First-principles data

Sr$_3$PN (Cm) | optPBE-vdW (remark: doubtful: the cell and its end members may not have kept one structure) | energy of mixing from Sr3N2 and Sr3P2 in the C2/m structure: 88.42 meV/atom